Compound	Symmetry	Functional	Volume of the conventional unit cell [Å³]	Number of atoms in the cell
Ga2 La1 Rh1	Cmmm, orthorhombic	DFT-PBEsol	324.0	16